Calculated properties

Mn4Li7Te8 (P3m1) by r2SCAN (remark: the magnetic order is undecided) → magnetization M 1.00 Bohr magnetons per atom
C6H10N3O6PZn (P-1), p-type carriers by r²SCAN + spin-orbit coupling (remark: The holes are so heavy that they may hop rather than move in bands, which the calculation assumes) → Seebeck coefficient S at T = 300 K and doping concentration 1e+18 cm⁻³ 733 μV/K, Seebeck coefficient S at T = 300 K and doping concentration 1e+19 cm⁻³ 534 μV/K, Seebeck coefficient S at T = 300 K and doping concentration 1e+20 cm⁻³ 335 μV/K
ThFr2F6 (Immm) by r²SCAN shifted to the HSE06 gap + spin-orbit coupling → direct-transition absorption onset at α = 1 × 10⁴ cm⁻¹ 8.21 eV, theoretical absorption threshold measured from the band-gap energy 0.48 eV, direct-transition absorption onset at α = 10 × 10⁴ cm⁻¹ 8.79 eV, coefficient of direct absorption for 589 nm light 0.00 per μm, maximum theoretical PV efficiency for a 0.5-micrometer-thick absorber (direct absorption only) 0.0 %
PbO2 (Pnma) by r2SCAN → K_0 111 GPa [observed: bulk modulus 225 GPa (PbCl2 type)]
Zn2FrBr5 (P2_1/m) by r²SCAN+rVV10 → average net Bader charge per Fr atom 0.87 e, average net Bader charge per Zn atom 1.01 e, average net Bader charge per Br atom -0.58 e
Ca3MgRu2Si2 (P4/nmm) by r²SCAN+rVV10 → area-averaged γ of the equilibrium crystal shape (ECS) 0.97 J m-2, fractional area of the dominant set of symmetry-equivalent faces on the Wulff polyhedron 47 %, equilibrium morphology flatness 2.14, elongation ratio of the Wulff shape 1, ECS sphericity 0.85, formation energy at a particle size of 5 nm -0.320 eV per atom
BaCu3Ni3Mn(P2O7)4 (P2) by r²SCAN+U → maximum local magnetic moment 4.19 μ_B, saturation magnetisation μ_0M_s 0.00 T, ferromagnetic stabilization energy relative to the lowest competing magnetic order -7.8 meV per magnetic atom
Sr3Hf2VO9 (C2/m) by HSE06 → magnitude of the largest V magnetic moment within atomic spheres 0.77 μ_B
YGaAl3N5 (Imm2) by PBEsol → lowest q = 0 optical phonon frequency ν_opt (minus sign if imaginary) 87.43 cm⁻¹, mean electronic dielectric constant ε_∞ 5.697, polarization-averaged long-wavelength refractive index 2.387
Pb0.938Fe0.062S (Fm-3m), chemically disordered alloy by r²SCAN+rVV10 → average magnitude of the local Fe spin moment (atomic spheres) 3.37 μ_B
ZnAg6 (R-3m) by r2SCAN (remark: elastically unstable) → C11 146 GPa, C12 90.5 GPa, C13 69.0 GPa, C33 174 GPa, C44 10.3 GPa, C14 22.5 GPa
fluorite-type CoSi2, diffusion of Co-site Ga via Co vacancies by r2SCAN → 3D migration energy barrier E_m 3.34 eV, maximum E_saddle among steps that move the dopant 3.12 eV
VAcO3 (Imma) by r²SCAN+U → ΔE_hull 0.0 meV atom⁻¹, density 8.56 g/cm^3, formation enthalpy with spin-orbit coupling -3.258 eV per atom
Ni2Cu3Pt3Al2 (Pm), on the lattice of Ni2Cu3Ag3Al2 by TM → DOS within ~0.2 eV of E_F 0.682 states/eV per atom, DOS spin polarization near E_F -34.37 %, largest local magnetic moment (spin contribution) 0.683 μ_B
GaAuNbTi (Pmmm) by r2SCAN → N(E_F) 0.53 per eV per atom
Co3Fe3Ge2 (Pmmm) by r2SCAN → electron occupation of the 4p subshell per germanium atom 3.1, germanium 4p band centre (filled states only, Fermi level at zero) -4.87 eV
CoMo2TiP4 (P-3m1) by r2SCAN → magnitude of the Mo quadrupole coupling constant 2.70 MHz, highest-frequency Mo NQR line 0.809 MHz, zz component of the Co electric-field-gradient tensor in its principal axis system 0.18 ×10²¹ V/m², cobalt electric field gradient (EFG) asymmetry parameter 0.00, magnitude of the Co quadrupole coupling constant 1.78 MHz, highest-frequency Co NQR line 0.381 MHz
Cr2MnNa3S6 (C2/m) by r2SCAN → magnitude of the Cr quadrupole coupling constant 5.03 MHz, highest-frequency Cr NQR line 2.64 MHz
PdSrGe3 (I4mm) by PBEsol → volume per atom 20.2 A^3/atom
CdCu2SiTe2S2 (C2), electrons in the conduction band by HSE06 + spin-orbit coupling → maximum power factor divided by relaxation time at 300 K with a Seebeck coefficient magnitude of at least 100 μV/K 1.6 ×10¹⁰ W/(m K² s), maximum power factor divided by relaxation time at 600 K with a Seebeck coefficient magnitude of at least 100 μV/K 13 ×10¹⁰ W/(m K² s), maximum power factor divided by relaxation time at 900 K with a Seebeck coefficient magnitude of at least 100 μV/K 30 ×10¹⁰ W/(m K² s)
ordered Ba0.5Sr0.5Bi5 (C2/m), +6.75% shear strain between [010] and [100] by PBEsol → lowest q = 0 optical phonon frequency ν_opt (minus sign if imaginary) 17.78 cm⁻¹
AlGaSeS, 2D sheet, two layers, turned 180°, Se over S by PBEsol+D3(BJ) → bilayer E_bind per unit area 0.294 J m-2
IrSrAs (I4_1md) by r2SCAN → electron occupation of the 5d subshell per iridium atom 8.3, iridium 5d band centre (filled states only, Fermi level at zero) -2.46 eV, electron occupation of the 4s subshell per arsenic atom 1.7, arsenic 4s band centre (filled states only, Fermi level at zero) -11.78 eV, electron occupation of the 4p subshell per arsenic atom 3.9, arsenic 4p band centre (filled states only, Fermi level at zero) -3.93 eV
Tl(10-11)/OsSi(100) interface by r²SCAN+rVV10 → shortest nearest-neighbour distance across the interface 2.71 Å, interface dipole Δ -1.37 eV